crystal  symmetry  method  remark  net moment per formula unit [μB]
NbCo5  P-62m, #189  r2SCAN  another spin order may be lower  6.18
Rh2BeGe  Fm-3m, #225  r2SCAN  -  0.00
CaCoSn  P4/nmm, #129  PBEsol  other calculations of this phase find no net moment  0.56
Y3CoO6  Cmc2_1, #36  HSE06  the magnetic order is undecided  4.0
Ni2MnS3  P6_3/mcm, #193  r2SCAN  -  0.00
Cu2HgSiO4  P-3m1  PBE  doubtful  0.48
magnesium orthotellurate (Mg3TeO6)  R3, #146  HSE06  -  0.00
Mg11V5O16  Pm, #6  r2SCAN+U  the magnetic order is undecided  0.00
SrW2O7  P4/mmm, #123  r2SCAN  -  0.00
Ba2TiPoO6  R3, #146  HSE06  -  0.00
Mn3Pt5  P4/mmm, #123  r2SCAN  not the ground state  13.70
Li3NbS4  Pmn2_1, #31  r2SCAN  -  0.00